Simulation summary

crystal & symmetry & functional & result \\
\hline
TiCrAlC & P63mc & r2SCAN & C11 284 GPa; C12 50.2 GPa; C13 66.3 GPa; C33 295 GPa; C44 134 GPa \\
monoclinic MgP$_2$ & P2$_1$/c, monoclinic & r2SCAN & C46 3.9 GPa \\
monoclinic Ag$_3$(PF$_6$)Br$_2$ & C2/m, monoclinic & r2SCAN & C11 46.7 GPa; C12 26.6 GPa; C13 15.2 GPa; C22 31.4 GPa; C23 19.7 GPa; C33 27.6 GPa \\
monoclinic Ca$_4$Ni$_4$Ga & C2/m, monoclinic & r2SCAN & C46 -2.9 GPa \\